- L21 ErAg₂In: r²SCAN interband ε2 (3 eV) 11, interband ε2 (5 eV) 6.9
- Cd₅ZnS₂Te₄ (space group Cm), +3% (001) biaxial strain: GGA-PBEsol electron effective mass 0.06 m_e
- YF₃ (space group Pnma), migration of the titanium interstitial, orthorhombic, charge state +2, unpaired electrons: 2: r²SCAN migration barrier (along [0 1 0]) 1.36 eV, upper bound on the migration barrier (in all three dimensions) 1.94 eV
- alpha-PbO2-type SnO2 (space group Pbcn), (010) surface: r²SCAN surface energy 1.64 J/m2
- GdPt₂In (space group P6₃/mmc): r²SCAN field gradient Vzz (Gd) -8.31 ×10²¹ V/m², field gradient's asymmetry (Gd) 0.00, quadrupole coupling size (Gd) 255 MHz, highest NQR line (Gd) 128 MHz, field gradient Vzz (In) 15.9 ×10²¹ V/m², field gradient's asymmetry (In) 0.00
- Tl3BO3 (space group P63/m): r²SCAN bulk over shear modulus 2.03, longitudinal sound speed 2.32 km/s, transverse sound speed 1.26 km/s, mean sound speed 1.41 km/s, Debye temperature 154 K, minimum lattice thermal conductivity 0.37 W/(m K)
- RhAsP (space group P2₁/c), free carriers (electrons): HSE06 + spin-orbit coupling Seebeck coefficient at 900 K (doping 1e+18 per cm³) 120 μV/K, Seebeck coefficient at 900 K (doping 1e+19 per cm³) -527 μV/K, Seebeck coefficient at 900 K (doping 1e+20 per cm³) -413 μV/K, Seebeck coefficient at 900 K (doping 1e+21 per cm³) -215 μV/K
- KTi₈O₁₆ (space group P1̄): r²SCAN+U calculated band gap 0.00 eV
- Cu₂FeInS₄ (space group I4̄2m): r²SCAN field gradient Vzz (In) 1.76 ×10²¹ V/m², field gradient's asymmetry (In) 0.04, quadrupole coupling size (In) 32.8 MHz, highest NQR line (In) 5.47 MHz, field gradient Vzz (S) 5.43 ×10²¹ V/m², field gradient's asymmetry (S) 0.18
- Pd₅Ge (space group Cmmm): r²SCAN reflectance (450 nm) 57 %, reflectance (550 nm) 60 %, reflectance (633 nm) 64 %, reflectance (650 nm) 65 %
- CaLa₃C (space group P2₁/c): r²SCAN states at the Fermi level per eV per atom of its element (Ca 3d) 0.38, states at the Fermi level per eV per atom of its element (La 5d) 0.64, states at the Fermi level per eV per atom of its element (La 4f) 0.060, states at the Fermi level per eV per atom of its element (C 2p) 0.17
- Sc2TiIr3 (space group Cmmm): r²SCAN permittivity at 633 nm (ε1) 0.06, permittivity at 633 nm (ε2) 19
- KAsH (space group C2/m): r²SCAN shifted to the HSE06 gap calculated onset above band gap 0.18 eV, onset of direct absorption at 10 per μm 2.66 eV, direct absorption at 589 nm 3.5 per μm, efficiency of an ideal solar cell 0.5 μm thick by direct absorption 21.2 %
- TaW₃Mo₄ (space group Pmmm), +1.5% (100) biaxial strain: HISS density of states within about 0.2 eV of the Fermi level 0.343 states/eV per atom, mean in-plane stress, positive in tension 9.126 GPa
- La₃CoIn₃Ge₂ (space group P6̄2m): r²SCAN elastic constant (C11) 112 GPa, elastic constant (C12) 40.8 GPa, elastic constant (C13) 47.0 GPa, elastic constant (C33) 129 GPa, elastic constant (C44) 61.0 GPa
- (100)-oriented Ga₂AlN₃ surface (space group Cmc2₁): r²SCAN surface semilocal ionisation energy 6.23 eV, surface semilocal electron affinity 3.04 eV